First-principles data

Zn3HgW2O8 in P1, uniaxially strained by +2.4% along [001] by PET-MAD-S 1.6 (machine-learned potential) -> total energy per atom referenced to zero strain 1.142 meV/atom, longitudinal stress in uniaxial tension (+) or compression (−) 1.056 GPa
Ta8W in I4/mmm, [100], [001] shear strain component = +5.4% by PET-MAD-S 1.6 (machine-learned potential) -> total energy per atom referenced to zero strain 8.682 meV/atom, shear stress 2.923 GPa
pyrite PtN2, (111) in-plane biaxial strain of -1.5% by PET-MAD-S 1.6 (machine-learned potential) -> total energy per atom referenced to zero strain 6.539 meV/atom, ⟨σ∥⟩ (tension positive) -7.624 GPa
Bi12SnO20 in I23, uniaxially strained by -3.6% along [111] by r2SCAN -> total energy per atom referenced to zero strain 4.795 meV/atom, longitudinal stress in uniaxial tension (+) or compression (−) -2.585 GPa
Sr3Ta2O8 in R-3m, -2% uniaxial strain along [1-100] by MACE-MPA-0 (machine-learned potential) (remark: doubtful: the cells may differ in a second way, such as a distortion that only some of them made, so their differences needn't come from the stated change) -> total energy per atom referenced to zero strain 0.445 meV/atom, longitudinal stress in uniaxial tension (+) or compression (−) -1.732 GPa
SrHfV2O8 in C2/m, uniaxial [001] strain of +1.5%, laterally clamped by vdW-DF2 -> total energy per atom referenced to zero strain 0.892 meV/atom, longitudinal stress in uniaxial tension (+) or compression (−) 1.415 GPa
Mg2BrI3 in Pm, uniaxially strained by +3% along [010] by r2SCAN+rVV10 -> total energy per atom referenced to zero strain 3.903 meV/atom, longitudinal stress in uniaxial tension (+) or compression (−) 1.275 GPa
rock salt YN, (001) in-plane biaxial strain of +0.5% by PET-OMAD-S (machine-learned potential) -> total energy per atom referenced to zero strain 0.795 meV/atom, ⟨σ∥⟩ (tension positive) 1.773 GPa